Calculations on monoclinic Pb3Sn2O10 (C2/m) (temperature: 300) with Boltzmann equation in PET-MAD, on a structure that the potential relaxed and DFT didn't yield an orientationally averaged κph at T = 300 K from the BTE with MLIP force constants of 11.13 W m-1 K-1, a κph at 300 K along the most thermally conductive direction, from the BTE using a machine learning potential (MLP) of 18.09 W m-1 K-1, a smallest principal value of the MLIP-based BTE lattice thermal conductivity tensor at 300 K of 6.79 W m-1 K-1, a MLIP-based Boltzmann-transport lattice thermal conductivity anisotropy (highest/lowest direction) at 300 K of 2.66, a directionally averaged lattice thermal conductivity κL of the isotopically pure crystal at 300 K from the phonon BTE with an ML potential of 11.25 W m-1 K-1 and an average phonon linewidth as a percentage of frequency at 300 K from a BTE calculation with a machine learning potential (MLP) of 1.25 %.
With Boltzmann equation in PET-MAD, on a structure that the potential relaxed and DFT didn't, we obtain for orthorhombic ZnInAl2As3Se (Pmm2) (temperature: 300) an orientationally averaged κph at T = 300 K from the BTE with MLIP force constants of 14.84 W m-1 K-1, a κph at 300 K along the most thermally conductive direction, from the BTE using a machine learning potential (MLP) of 16.67 W m-1 K-1, a smallest principal value of the MLIP-based BTE lattice thermal conductivity tensor at 300 K of 12.00 W m-1 K-1, a MLIP-based Boltzmann-transport lattice thermal conductivity anisotropy (highest/lowest direction) at 300 K of 1.39, a directionally averaged lattice thermal conductivity κL of the isotopically pure crystal at 300 K from the phonon BTE with an ML potential of 15.03 W m-1 K-1 and an average phonon linewidth as a percentage of frequency at 300 K from a BTE calculation with a machine learning potential (MLP) of 0.85 %.
With Boltzmann equation in PET-MAD, on a structure that the potential relaxed and DFT didn't, we obtain for monoclinic Zn2Al2S5 (C2) (temperature: 300, grain: 20) an orientationally averaged κph at T = 300 K from the BTE with MLIP force constants of 8.54 W m-1 K-1, a κph at 300 K along the most thermally conductive direction, from the BTE using a machine learning potential (MLP) of 9.79 W m-1 K-1, a smallest principal value of the MLIP-based BTE lattice thermal conductivity tensor at 300 K of 7.89 W m-1 K-1, a MLIP-based Boltzmann-transport lattice thermal conductivity anisotropy (highest/lowest direction) at 300 K of 1.24, a directionally averaged lattice thermal conductivity κL of the isotopically pure crystal at 300 K from the phonon BTE with an ML potential of 8.69 W m-1 K-1 and an average phonon linewidth as a percentage of frequency at 300 K from a BTE calculation with a machine learning potential (MLP) of 1.24 %.
With Boltzmann equation in PET-MAD, on a structure that the potential relaxed and DFT didn't, we obtain for MgSiN2 (Pna21) (temperature: 300) an orientationally averaged κph at T = 300 K from the BTE with MLIP force constants of 48.46 W m-1 K-1, a κph at 300 K along the most thermally conductive direction, from the BTE using a machine learning potential (MLP) of 49.75 W m-1 K-1, a smallest principal value of the MLIP-based BTE lattice thermal conductivity tensor at 300 K of 46.25 W m-1 K-1, a MLIP-based Boltzmann-transport lattice thermal conductivity anisotropy (highest/lowest direction) at 300 K of 1.08, a directionally averaged lattice thermal conductivity κL of the isotopically pure crystal at 300 K from the phonon BTE with an ML potential of 50.50 W m-1 K-1 and an average phonon linewidth as a percentage of frequency at 300 K from a BTE calculation with a machine learning potential (MLP) of 0.47 %.
Calculations on monoclinic CsNiO2 (C2/m) (temperature: 300) with Boltzmann equation in PET-OMat, on a structure that the potential relaxed and DFT didn't yield an orientationally averaged κph at T = 300 K from the BTE with MLIP force constants of 2.81 W m-1 K-1, a κph at 300 K along the most thermally conductive direction, from the BTE using a machine learning potential (MLP) of 7.05 W m-1 K-1, a smallest principal value of the MLIP-based BTE lattice thermal conductivity tensor at 300 K of 0.61 W m-1 K-1, a MLIP-based Boltzmann-transport lattice thermal conductivity anisotropy (highest/lowest direction) at 300 K of 11.56, a directionally averaged lattice thermal conductivity κL of the isotopically pure crystal at 300 K from the phonon BTE with an ML potential of 3.06 W m-1 K-1 and an average phonon linewidth as a percentage of frequency at 300 K from a BTE calculation with a machine learning potential (MLP) of 7.75 %.
Calculations on orthorhombic Hf2TaO2N3 (Cmcm) (temperature: 300, grain: 20) with Boltzmann equation in PET-MAD, on a structure that the potential relaxed and DFT didn't yield an orientationally averaged κph at T = 300 K from the BTE with MLIP force constants of 10.45 W m-1 K-1, a κph at 300 K along the most thermally conductive direction, from the BTE using a machine learning potential (MLP) of 13.64 W m-1 K-1, a smallest principal value of the MLIP-based BTE lattice thermal conductivity tensor at 300 K of 7.31 W m-1 K-1, a MLIP-based Boltzmann-transport lattice thermal conductivity anisotropy (highest/lowest direction) at 300 K of 1.87, a directionally averaged lattice thermal conductivity κL of the isotopically pure crystal at 300 K from the phonon BTE with an ML potential of 10.48 W m-1 K-1 and an average phonon linewidth as a percentage of frequency at 300 K from a BTE calculation with a machine learning potential (MLP) of 1.90 %.
Calculations on orthorhombic SmAlO3 (Pnma) (temperature: 300) with Boltzmann equation in PET-OMat, on a structure that the potential relaxed and DFT didn't yield an orientationally averaged κph at T = 300 K from the BTE with MLIP force constants of 8.22 W m-1 K-1, a κph at 300 K along the most thermally conductive direction, from the BTE using a machine learning potential (MLP) of 9.43 W m-1 K-1, a smallest principal value of the MLIP-based BTE lattice thermal conductivity tensor at 300 K of 7.12 W m-1 K-1, a MLIP-based Boltzmann-transport lattice thermal conductivity anisotropy (highest/lowest direction) at 300 K of 1.33, a directionally averaged lattice thermal conductivity κL of the isotopically pure crystal at 300 K from the phonon BTE with an ML potential of 8.32 W m-1 K-1 and an average phonon linewidth as a percentage of frequency at 300 K from a BTE calculation with a machine learning potential (MLP) of 2.04 %.
With Boltzmann equation in PET-OMat, on a structure that the potential relaxed and DFT didn't, we obtain for triclinic Cu5V2O10 (P-1) (temperature: 300) an orientationally averaged κph at T = 300 K from the BTE with MLIP force constants of 2.04 W m-1 K-1, a κph at 300 K along the most thermally conductive direction, from the BTE using a machine learning potential (MLP) of 3.08 W m-1 K-1, a smallest principal value of the MLIP-based BTE lattice thermal conductivity tensor at 300 K of 1.16 W m-1 K-1, a MLIP-based Boltzmann-transport lattice thermal conductivity anisotropy (highest/lowest direction) at 300 K of 2.66, a directionally averaged lattice thermal conductivity κL of the isotopically pure crystal at 300 K from the phonon BTE with an ML potential of 2.04 W m-1 K-1 and an average phonon linewidth as a percentage of frequency at 300 K from a BTE calculation with a machine learning potential (MLP) of 4.58 %.
Calculations on monoclinic KTlGa2Te3 (P2/m) (temperature: 300) with Boltzmann equation in PET-MAD, on a structure that the potential relaxed and DFT didn't yield an orientationally averaged κph at T = 300 K from the BTE with MLIP force constants of 0.23 W m-1 K-1, a κph at 300 K along the most thermally conductive direction, from the BTE using a machine learning potential (MLP) of 0.28 W m-1 K-1, a smallest principal value of the MLIP-based BTE lattice thermal conductivity tensor at 300 K of 0.19 W m-1 K-1, a MLIP-based Boltzmann-transport lattice thermal conductivity anisotropy (highest/lowest direction) at 300 K of 1.46, a directionally averaged lattice thermal conductivity κL of the isotopically pure crystal at 300 K from the phonon BTE with an ML potential of 0.23 W m-1 K-1 and an average phonon linewidth as a percentage of frequency at 300 K from a BTE calculation with a machine learning potential (MLP) of 7.64 %.
Calculations on monoclinic Al2O3 (C2/m) (temperature: 300) with Boltzmann equation in PET-MAD, on a structure that the potential relaxed and DFT didn't yield an orientationally averaged κph at T = 300 K from the BTE with MLIP force constants of 36.17 W m-1 K-1, a κph at 300 K along the most thermally conductive direction, from the BTE using a machine learning potential (MLP) of 45.47 W m-1 K-1, a smallest principal value of the MLIP-based BTE lattice thermal conductivity tensor at 300 K of 25.67 W m-1 K-1, a MLIP-based Boltzmann-transport lattice thermal conductivity anisotropy (highest/lowest direction) at 300 K of 1.77, a directionally averaged lattice thermal conductivity κL of the isotopically pure crystal at 300 K from the phonon BTE with an ML potential of 36.23 W m-1 K-1 and an average phonon linewidth as a percentage of frequency at 300 K from a BTE calculation with a machine learning potential (MLP) of 0.70 %. Measurements on Al2O3 (phase not stated) find a thermal conductivity of 0.29 W/(cm K) (ceramic, 293 K, 99% pure).
Calculations on rhombohedral ordered Mg0.25Zn0.75O (R3m) (temperature: 300, grain: 20) with Boltzmann equation in PET-MAD, on a structure that the potential relaxed and DFT didn't yield an orientationally averaged κph at T = 300 K from the BTE with MLIP force constants of 36.23 W m-1 K-1, a κph at 300 K along the most thermally conductive direction, from the BTE using a machine learning potential (MLP) of 41.96 W m-1 K-1, a smallest principal value of the MLIP-based BTE lattice thermal conductivity tensor at 300 K of 24.77 W m-1 K-1, a MLIP-based Boltzmann-transport lattice thermal conductivity anisotropy (highest/lowest direction) at 300 K of 1.69, a directionally averaged lattice thermal conductivity κL of the isotopically pure crystal at 300 K from the phonon BTE with an ML potential of 39.71 W m-1 K-1 and an average phonon linewidth as a percentage of frequency at 300 K from a BTE calculation with a machine learning potential (MLP) of 0.75 %.
Calculations on trigonal FeAs2O6 (P-31m) (temperature: 300) with Boltzmann equation in PET-OMat, on a structure that the potential relaxed and DFT didn't (remark: without scattering by spins) yield an orientationally averaged κph at T = 300 K from the BTE with MLIP force constants of 13.31 W m-1 K-1, a κph at 300 K along the most thermally conductive direction, from the BTE using a machine learning potential (MLP) of 16.25 W m-1 K-1, a smallest principal value of the MLIP-based BTE lattice thermal conductivity tensor at 300 K of 7.44 W m-1 K-1, a MLIP-based Boltzmann-transport lattice thermal conductivity anisotropy (highest/lowest direction) at 300 K of 2.18, a directionally averaged lattice thermal conductivity κL of the isotopically pure crystal at 300 K from the phonon BTE with an ML potential of 13.34 W m-1 K-1 and a κL along a at 300 K (MLIP, BTE) of 16.25 W m-1 K-1.
With Boltzmann equation in PET-MAD, on a structure that the potential relaxed and DFT didn't, we obtain for tetragonal ScSbO4 (I4_1md) (temperature: 300) an orientationally averaged κph at T = 300 K from the BTE with MLIP force constants of 19.70 W m-1 K-1, a κph at 300 K along the most thermally conductive direction, from the BTE using a machine learning potential (MLP) of 24.22 W m-1 K-1, a smallest principal value of the MLIP-based BTE lattice thermal conductivity tensor at 300 K of 17.44 W m-1 K-1, a MLIP-based Boltzmann-transport lattice thermal conductivity anisotropy (highest/lowest direction) at 300 K of 1.39, a directionally averaged lattice thermal conductivity κL of the isotopically pure crystal at 300 K from the phonon BTE with an ML potential of 19.78 W m-1 K-1 and an average phonon linewidth as a percentage of frequency at 300 K from a BTE calculation with a machine learning potential (MLP) of 1.07 %.